γ-lithium orthothiophosphate by GW (G0W0 from r2SCAN) => calculated band gap 4.96 eV
Co2 Ni1 Pt1 Ru4 [Amm2, #38] by hybrid DFT (HSE06) (remark: doubtful: the cell isn't fully relaxed) => calculated band gap 0.00 eV